DFT results

formula & space group & method & result \\
\hline
Al2GaAs3 & P1 & DFT (PBE) & unit cell volume 282.7 Å³; number of atoms in the cell 12; volume per atom 23.56 Å³ \\
RuCr2MoN4 & Pmm2 & SevenNet-0 (machine-learned potential) & unit cell volume 73.94 Å³; number of atoms in the cell 8; volume per atom 9.243 Å³ \\
ZnSiAs₂ & R3m & DFT (r2SCAN) & unit cell volume (hexagonal axes) 261.4 Å³; number of atoms in the cell 12 \\
NaCrB2O5 & P-1 & r2SCAN+U & unit cell volume (Z = 2) 183.2 Å³ \\
IrCoCu₂Al₄ & Cmm2 & r2SCAN+SOC & unit cell volume (Z = 2) 204.2 Å³ \\
YFePdGe2 & I-4m2 & DFT (r2SCAN) & unit cell volume (10 atoms) 176.0 Å³; volume per atom 17.60 Å³ \\
CsHg₂InSe₄ & I222 & r2SCAN+rVV10 & unit cell volume (Z = 2) 527.5 Å³ \\
GaGe4V20S40 & I-4 & DFT (r2SCAN) & unit cell volume (130 atoms) 2335 Å³ \\
CuZnS₂ & Pmc2₁ & DFT (PBE) & unit cell volume 152.0 Å³; number of formula units Z 2 \\
CuBe₂GaTe₄ & I-4 & hybrid DFT (HSE06) & unit cell volume (16 atoms) 396.6 Å³ \\
Nb₂CN & P4/mmm & DFT (r2SCAN) & unit cell volume 43.94 Å³; number of atoms in the cell 4 \\
RuNi₂Si₄ & R-3m & DFT (r2SCAN) & unit cell volume (hexagonal axes) 279.4 Å³; number of formula units Z 3 \\
USi₃ & Pm-3m & DFT (LDA) & unit cell volume (4 atoms) 62.40 Å³ \\
V2SnGe & Pmmm & PET-OMat-S (machine-learned potential) & unit cell volume (4 atoms) 65.42 Å³ \\
Eu₂O₂S & P-3m1 & hybrid DFT (HSE06) & unit cell volume 86.71 Å³; number of formula units Z 1 \\
RhPt3 & Cmmm & DFT (r2SCAN) & unit cell volume (8 atoms) 119.8 Å³; volume per atom 14.98 Å³ \\